Nb3B4 [Immm], +3.6% uniaxial strain along [100], other dimensions held / DFT (PBEsol) / DOS near E_F (about ±0.2 eV): 0.296 states/eV per atom / E_strain: 22.09 meV atom⁻¹ / uniaxial tensile stress (negative in compression): 18.62 GPa